Computed values

Compound  Symmetry  Functional  Result
pyrite FeS2  No. 205  DFT (PBE)  unit-cell volume 158.5 Å³; number of atoms in the cell 12
CaLuAgS3  No. 12  DFT (r2SCAN)  unit-cell volume 515.0 Å³; number of atoms in the cell 24; volume per atom 21.46 Å³
B20 CoGe  No. 198  PET-OMAD-S (machine-learned potential)  unit-cell volume 95.13 Å³; number of atoms in the cell 8
In2AsP  No. 115  GFN1-xTB (tight binding)  unit-cell volume 109.0 Å³; number of formula units Z 1
MnFe2TcO6  No. 146  r2SCAN+U  unit-cell volume (hexagonal axes) 319.2 Å³; number of formula units Z 3; volume per atom 10.64 Å³
Ni2W2Si3Ge  P4mm  DFT (PBEsol)  unit-cell volume (8 atoms) 103.4 Å³
HfTiCN  P4/mmm  DFT (PBE)  unit-cell volume (Z = 1) 44.23 Å³; volume per atom 11.06 Å³
2H-SnS2  -  r2SCAN+D3(BJ)  unit-cell volume (Z = 1) 68.63 Å³; volume per atom 22.88 Å³
Sc6PdIn3  No. 11  DFT (r2SCAN)  unit-cell volume (20 atoms) 441.4 Å³
SrCaNCl  P21/m  r2SCAN+rVV10  unit-cell volume 165.4 Å³; number of formula units Z 2
MgHgTe2  No. 156  r2SCAN+rVV10  unit-cell volume 122.9 Å³; number of atoms in the cell 4
BaBr2  No. 164  r2SCAN+rVV10  unit-cell volume (3 atoms) 123.2 Å³; volume per atom 41.07 Å³
Gd3Ni2  R-3  DFT (r2SCAN)  unit-cell volume (hexagonal axes) 1029 Å³; number of formula units Z 9; volume per atom 22.86 Å³
HgSnBi2  No. 225  DFT (PBEsol)  unit-cell volume (Z = 4) 442.3 Å³
Ti2FeIr2PtAl2  No. 115  MACE-MPA-0 (machine-learned potential)  unit-cell volume 113.5 Å³; number of formula units Z 1; volume per atom 14.19 Å³
Sr2ZrTiO6  No. 25  MACE-MPA-0 (machine-learned potential)  unit-cell volume (10 atoms) 138.0 Å³
CaLaMgSbO6  No. 7  hybrid DFT (HSE06)  unit-cell volume 245.8 Å³; number of formula units Z 2
SrCu3Zn  Imma  DFT (r2SCAN)  unit-cell volume (Z = 4) 377.0 Å³; volume per atom 18.85 Å³
Si2GeN4  Imma  DFT (PBEsol)  unit-cell volume (Z = 4) 247.7 Å³
RbMn2AsS  No. 107  r2SCAN+rVV10  unit-cell volume 233.4 Å³; number of formula units Z 2; volume per atom 23.34 Å³
Mg6GeO8  No. 225  DFT (r2SCAN)  unit-cell volume 586.6 Å³; number of atoms in the cell 60
Sr3PbO4  No. 42  DFT (r2SCAN)  unit-cell volume 558.4 Å³; number of formula units Z 4
ZrS3  No. 63  r2SCAN+rVV10  unit-cell volume (Z = 4) 341.1 Å³
Ba3Ti2S6  No. 139  DFT (PBEsol)  unit-cell volume (22 atoms) 540.1 Å³; volume per atom 24.55 Å³